We ran HSE06 on AlPNCl5 [P-1] and found that its theoretical bandgap is 5.50 eV.
When Sc2Mg3Ag4 [P-3m1] is calculated with r2SCAN, the ratio of absorption cross-section to particle volume for a small sphere suspended in water at wavelengths of 400 to 700 nm is 26 μm²/μm³ and the ratio of absorption cross-section to particle volume for a small sphere suspended in water at wavelengths of 700 to 1350 nm is 5.5 μm²/μm³.
When AlVWO6 [P-31c] is calculated with r²SCAN+U, the Al-site Vzz is 0.061 ×10²¹ V/m², the EFG asymmetry parameter η at the Al site is 0.00, the unsigned quadrupole coupling constant (QCC) of Al is 0.216 MHz, the highest nuclear quadrupole resonance frequency of aluminum is 0.065 MHz, the V-site Vzz is 7.76 ×10²¹ V/m² and the EFG asymmetry parameter η at the V site is 0.00.
When Sr2InGe2 [P4/mbm] is calculated with r2SCAN, the n(In 5s) per atom summed over filled states is 1.3, the occupied In 5s band centre relative to EF is -5.24 eV, the n(In 5p) per atom summed over filled states is 2.3, the occupied In 5p band centre relative to EF is -2.13 eV, the n(Ge 4s) per atom summed over filled states is 1.5 and the occupied Ge 4s band centre relative to EF is -8.06 eV.
We ran r2SCAN on Sc4GeTe3 [Cmmm] and found that its average linear thermal expansion coefficient at 300 K is 12.6 ppm/K, its mean αL (300–1000 K) is 13.3 ppm/K, its coefficient of thermal expansion at 300 K in the full quasiharmonic approximation is 13.5 ppm/K, its electronic contribution to the thermal expansion coefficient is 0.2 ppm/K, its Gruneisen constant at 300 K is 1.56 and its thermal pressure coefficient at 300 K is 2.5 MPa/K.
When Mg3MoN4 [C2/m] (at 300 K) is calculated with r2SCAN, the 50% quantile of the κL-weighted phonon frequency distribution is 78 1/cm and the 90% quantile of the κL-weighted phonon frequency distribution is 172 1/cm.
We ran r²SCAN+rVV10 on monolayer MoSSe (S side down) on Pt(100) and found that its unrelaxed work of separation W_sep is 1.697 J m⁻², its interfacial separation d_int is 2.219 Å, its contact work function is 5.824 eV and its vacuum level shift on adding the 2D layer is -1.401 eV.
When Mn2CoAl [P4mm] is calculated with r2SCAN, the avg. Bader charge (Mn) is 0.01 e, the avg. Bader charge (Co) is -1.23 e and the avg. Bader charge (Al) is 1.21 e.